Computed values

Boltzmann equation in PBEsol predicts that SrZnPF in P4/nmm has a mean lattice thermal conductivity at 300 K by the Boltzmann equation in PBEsol of 5.78 W/(m K).